Q: What does r²SCAN+rVV10 give for Sc$_{2}$Cr$_{4}$InGa (R$\bar{3}$m)?
A: The cell volume V (hexagonal axes) is 410.4 Å³ and the number of atoms in the cell is 24.

Q: What does GGA-PBEsol give for rock salt LuTe?
A: The cell volume V (Z = 4) is 210.7 Å³.

Task: estimate the r²SCAN result for Nb5Mn5Si6 (P31m) (remark: doubtful).
Answer: cell volume V 235.3 Å³ and number of atoms in the cell 16

Task: estimate the HSE result for LuVO3 (Pnma).
Answer: cell volume V 218.6 Å³ and number of atoms in the cell 20

Q: What does HSE give for In$_{3}$GaS$_{2}$Se$_{4}$ (P1)?
A: The cell volume V is 282.2 Å³ and the number of formula units Z is 1.

Q: What does PET-OMAD-S (machine-learned potential) give for SnSiO4 (C2221)?
A: The cell volume V is 385.6 Å³, the number of atoms in the cell is 24 and the volume per atom is 16.07 Å³.

Q: What does revTPSS give for Mg$_{2}$SeTe (P3m1)?
A: The cell volume V is 120.5 Å³, the number of formula units Z is 1 and the volume per atom is 30.12 Å³.

Q: What does PET-MAD-S 1.6 (machine-learned potential) give for YSc$_{2}$In$_{2}$N$_{5}$ (Imm2)?
A: The cell volume V (20 atoms) is 250.6 Å³.

Q: What does GGA-PBE give for In$_{2}$Ga$_{2}$SeTe$_{3}$ (Fmm2)?
A: The cell volume V is 970.1 Å³ and the number of formula units Z is 4.

Q: What does r²SCAN give for KSb(BO$_{3}$)$_{2}$ (R$\bar{3}$c)?
A: The cell volume V (hexagonal axes) is 754.2 Å³ and the number of formula units Z is 6.

Task: estimate the HSE result for TlLa$_{15}$BiIn$_{15}$O$_{48}$ (P1).
Answer: cell volume V 1128 Å³, number of formula units Z 1 and volume per atom 14.10 Å³

Q: What does GGA-PBEsol give for Ta$_{2}$Nb$_{3}$As$_{5}$ (C2/m)?
A: The cell volume V is 369.7 Å³ and the number of atoms in the cell is 20.

Q: What does r²SCAN give for MgZn$_{2}$Be$_{3}$S$_{6}$ (Pc)?
A: The cell volume V is 415.0 Å³ and the number of formula units Z is 2.

Q: What does GGA-PBEsol give for IrPtAl2 (Cmme)?
A: The cell volume V is 226.4 Å³, the number of formula units Z is 4 and the volume per atom is 14.15 Å³.

Q: What does vdW-DF2 give for KScZr$_{2}$O$_{6}$ (Pmm2)?
A: The cell volume V (10 atoms) is 154.0 Å³ and the volume per atom is 15.40 Å³.

Task: estimate the SevenNet-0 (machine-learned potential) result for Lu$_{5}$Sc$_{3}$Te (P$\bar{6}$2m).
Answer: cell volume V 242.6 Å³, number of formula units Z 1 and volume per atom 26.95 Å³

Q: What does PET-OMat-S (machine-learned potential) give for HfPtCuIn (P4$_{2}$/mmc)?
A: The cell volume V (8 atoms) is 141.3 Å³.

Task: estimate the GGA-PBEsol result for stannite-type Cu$_{2}$HgSiTe$_{4}$.
Answer: cell volume V 438.0 Å³, number of formula units Z 2 and volume per atom 27.37 Å³

Q: What does r²SCAN+rVV10 give for Ba4Ag2PbBi2Te4Se2 (R-3m)?
A: The cell volume V (hexagonal axes, 45 atoms) is 1621 Å³.

Q: What does rev-vdW-DF2 give for Ti$_{3}$S$_{3}$Se$_{2}$Te (P3m1)?
A: The cell volume V (Z = 1) is 191.3 Å³.

Task: estimate the r²SCAN result for LuTlPo$_{2}$ (R$\bar{3}$m).
Answer: cell volume V (hexagonal axes) 433.3 Å³ and number of atoms in the cell 12

Q: What does HISS+SOC give for InCu$_{3}$ (P$\bar{6}$m2)?
A: The cell volume V is 60.00 Å³, the number of atoms in the cell is 4 and the volume per atom is 15.00 Å³.

Task: estimate the MACE-MPA-0 (machine-learned potential) result for ScCo4Si (P-6m2).
Answer: cell volume V 77.89 Å³ and number of formula units Z 1

Task: estimate the r²SCAN+U result for LuCu$_{6}$Ta$_{7}$O$_{22}$ (C2).
Answer: cell volume V (Z = 2) 859.0 Å³

Task: estimate the CHGNet 0.3.0 (machine-learned potential) result for chalcopyrite CuAlTe$_{2}$.
Answer: cell volume V 447.3 Å³ and number of atoms in the cell 16

Q: What does r²SCAN give for CV$_{2}$ (Pbcn)?
A: The cell volume V (Z = 4) is 129.9 Å³ and the volume per atom is 10.82 Å³.

Q: What does r²SCAN give for Ba$_{3}$CuOs$_{2}$O$_{9}$ (C2/m)?
A: The cell volume V (30 atoms) is 398.7 Å³.

Q: What does PBE+D4 give for NaTl-type LiAl?
A: The cell volume V is 248.9 Å³ and the number of formula units Z is 8.

Task: estimate the DFT-LDA result for CsAgHfF$_{6}$ (P312).
Answer: cell volume V 174.8 Å³ and number of atoms in the cell 9

Task: estimate the r²SCAN result for KBiIn$_{2}$I$_{5}$Cl (P1).
Answer: cell volume V 451.2 Å³ and number of formula units Z 1

Q: What does HSE give for Sc$_{2}$ZrIrPt$_{2}$Sb$_{3}$ (Imm2)?
A: The cell volume V is 379.4 Å³ and the number of formula units Z is 2.

Task: estimate the GGA-PBEsol result for Cs$_{2}$RbKClF$_{3}$ (Pm).
Answer: cell volume V (8 atoms) 220.9 Å³